Computed values

At the r2SCAN+rVV10 with HSE06 band edges level, a F-43m BN(110)/Pnma GeS(100) heterostructure shows a valence offset (film less substrate) of -2.77 eV and a conduction offset (film less substrate) of 1.33 eV.
At the r²SCAN level, Zr3Pd2In [P4/mmm, no. 123] shows a states at the Fermi level per eV per atom of its element (Zr 4d) of 1.17, a states at the Fermi level per eV per atom of its element (Pd 4d) of 0.30, a states at the Fermi level per eV per atom of its element (In 5s) of 0.021 and a states at the Fermi level per eV per atom of its element (In 5p) of 0.17.
At the HSE level, MgCaZn3Te5 [Imm2] shows a calculated band gap of 2.3 eV.
At the r²SCAN level, Ba2AgIn [P4/mmm] shows a plasma frequency of 3.38 eV, a rms Fermi velocity of 4.65 ×10⁵ m/s, a resistivity times mean free path of 22.3 ×10⁻¹⁶ Ω m², a lowest plasma frequency of 2.02 eV, a highest plasma frequency of 3.88 eV and a resistivity times mean free path along best axis of 17.1 ×10⁻¹⁶ Ω m².
At the TASK level, ordered Cd0.25Hg0.5Zn0.25S [Cm, no. 8] shows a calculated band gap of 1.4 eV.
According to r2SCAN+rVV10 with HSE06 band edges, a R3m GeTe(11-20)/I-42d ZnGeP2(110) heterostructure has a conduction offset (film less substrate) of -0.490 eV.
At the HSEsol level, V3B4 [Immm] shows a calculated band gap of 0.0 eV.
At the r²SCAN level, CaMgAl4C4 [P-3m1] shows a formation energy of -0.3 eV per atom.
At the r²SCAN level, ZrVAl6 [P4/mmm, no. 123] shows a states at the Fermi level of 0.26 per eV per atom.
At the r2SCAN with HSE06 band edges level, the ZrOs–3C-SiC(110) interface (remark: this method failed its lab check) shows an electron barrier of 0.63 eV and a hole barrier of 1.60 eV.
According to r2SCAN+rVV10 with HSE06 band edges, a Se vacancy (VSe) in CdGa4Sb4Se [R3m, no. 160] has a unpaired electrons (charge 0) of 0.00, a unpaired electrons (charge -1) of 1 and a unpaired electrons (charge -2) of 0.00.
According to r²SCAN, Ca4Tl3Sn [P4/mmm, no. 123] has a plasma frequency of 5.98 eV, a rms Fermi velocity of 9.34 ×10⁵ m/s, a resistivity times mean free path of 13.2 ×10⁻¹⁶ Ω m², a lowest plasma frequency of 5.63 eV, a highest plasma frequency of 6.14 eV and a resistivity times mean free path along best axis of 12.5 ×10⁻¹⁶ Ω m².
At the r²SCAN level, a Ga vacancy paired with a Cd-for-Ga substitution (VGa–CdGa) in gallium monophosphide (GaP) (remark: Cd_Ga–v_Ga can rearrange into a lower defect) shows a transition level above valence band (-2/-3) of 0.98 eV and a transition level above valence band (-3/-4) of 1.46 eV.
At the vdW-DF2 level, 3C-aluminium nitride shows a calculated band gap of 3.8 eV. In the lab, AlN (F-43m) shows a band gap of 5.34 eV (zinc blende, indirect).
According to r²SCAN, ScHf3Zr2 [P-62m] has an absorption of a small sphere in water (400 to 700 nm) of 12 μm²/μm³ and an absorption of a small sphere in water (700 to 1350 nm) of 4.6 μm²/μm³.
At the HSE06 + SOC level, holes in Bi3InS6 [R3m, no. 160] shows a Seebeck coefficient at 900 K (doping 1e+19 per cm³) of 441 μV/K, a Seebeck coefficient at 900 K (doping 1e+20 per cm³) of 262 μV/K and a Seebeck coefficient at 900 K (doping 1e+21 per cm³) of 143 μV/K.